DFT results

Calculations on CaPdGe (Pnma) with r2SCAN yield a light transmittance τv of a 10 nm layer of 50 %, a hyperbolic window width of 0.00 eV and a mean interband ε″ (800–2500 nm) of 31. Calculations on Sr2BiZnO5 (Cmc21) with r2SCAN yield a light transmittance τv of a 10 nm layer of 86 %, a hyperbolic window width of 0.61 eV and a mean interband ε″ (800–2500 nm) of 0.05. Calculations on Ba2Au2Ga (C2/m) with r2SCAN yield a light transmittance τv of a 10 nm layer of 45 %, a hyperbolic window width of 0.00 eV and a mean interband ε″ (800–2500 nm) of 35. With r2SCAN, we obtain for Rb3Ag2F6 (I4/mmm) a light transmittance τv of a 10 nm layer of 97 %, a hyperbolic window width of 1.21 eV and a mean interband ε″ (800–2500 nm) of 0.92. With r2SCAN, we obtain for LaHf4N6 (Cmcm) a light transmittance τv of a 10 nm layer of 85 %, a hyperbolic window width of 0.52 eV and a mean interband ε″ (800–2500 nm) of 9.3. Calculations on Y2AsO (R-3m) with r2SCAN yield a light transmittance τv of a 10 nm layer of 54 %, a hyperbolic window width of 0.00 eV and a mean interband ε″ (800–2500 nm) of 8.4. With r2SCAN, we obtain for CaY5S6 (C2/m) a light transmittance τv of a 10 nm layer of 83 %, a hyperbolic window width of 0.00 eV and a mean interband ε″ (800–2500 nm) of 12. With r2SCAN, we obtain for LaTh3N4 (Cmmm) a light transmittance τv of a 10 nm layer of 84 %, a hyperbolic window width of 0.00 eV and a mean interband ε″ (800–2500 nm) of 7.7. Calculations on SbN2Se2 (C2/m) with r²SCAN+rVV10 yield a light transmittance τv of a 10 nm layer of 65 %, a hyperbolic window width of 0.67 eV and a mean interband ε″ (800–2500 nm) of 0.31. Calculations on Na2AgSnCl6 (R3) with r²SCAN+rVV10 yield a light transmittance τv of a 10 nm layer of 95 %, a hyperbolic window width of 0.15 eV and a mean interband ε″ (800–2500 nm) of 0.04. With r²SCAN+rVV10, we obtain for BaAu2AsSe4 (I222) a light transmittance τv of a 10 nm layer of 47 %, a hyperbolic window width of 0.01 eV and a mean interband ε″ (800–2500 nm) of 2.8. Calculations on LaPtGa (P63/mmc) with r2SCAN yield a light transmittance τv of a 10 nm layer of 50 %, a hyperbolic window width of 0.00 eV and a mean interband ε″ (800–2500 nm) of 35. Calculations on tetragonal WSi2 with r2SCAN yield a light transmittance τv of a 10 nm layer of 26 %, a hyperbolic window width of 0.00 eV and a mean interband ε″ (800–2500 nm) of 2.8.